First-principles data

## Fe6In2SnPb3 (space group Imm2)
DFT-r2SCAN results
remark: not the ground state
conventional cell volume (24 atoms): 468.7 Å³

## ordered Mo0.5W0.5O3 (space group P4mm)
DFT-PBEsol results
conventional cell volume (8 atoms): 111.5 Å³

## Sn5S3Se2 (space group C2/m)
r²SCAN+rVV10 results
conventional cell volume: 501.9 Å³
number of formula units Z: 2

## Eu2IBrF2 (space group P2_1/m)
r²SCAN+rVV10 results
conventional cell volume: 280.1 Å³
number of atoms in the cell: 12

## Ti3In2 (space group P4/m)
DFT-r2SCAN results
conventional cell volume: 188.6 Å³
number of formula units Z: 2

## CdSiBi2 (space group P-4m2)
DFT-PBE results
conventional cell volume: 116.1 Å³
number of formula units Z: 1

## ordered Ge0.5Sn0.5S0.5Te0.5 (space group P4/mmm)
DFT-r2SCAN results
conventional cell volume (4 atoms): 105.3 Å³

## CoPd (space group P-6m2)
EAM (force field) results
conventional cell volume (2 atoms): 26.38 Å³